Calculated properties

With r2SCAN with HSE06 band edges, we obtain for skutterudite cobalt triphosphide a p-type doping limit above the VBM of -1.82 eV and a depth of the n-type pinning level below EC of -0.98 eV.
Calculations on K2Zr(BO3)2 (space group R-3m) with r2SCAN with HSE06 band edges (remark: only lower bounds) yield a p-type doping limit above the VBM of 0.09 eV and a depth of the n-type pinning level below EC of 0.22 eV.
With r2SCAN with HSE06 band edges, we obtain for AgGaSiS4 (space group I-4) a p-type doping limit above the VBM of 0.69 eV and a depth of the n-type pinning level below EC of 1.52 eV.
Calculations on IrV3O9 (space group C2/c) with r2SCAN with HSE06 band edges yield a p-type doping limit above the VBM of 0.66 eV and a depth of the n-type pinning level below EC of 0.29 eV.
Calculations on Cu2ZnGeTe3S (space group Cm) with r2SCAN+rVV10 with HSE06 band edges yield a p-type doping limit above the VBM of -0.28 eV and a depth of the n-type pinning level below EC of 0.19 eV.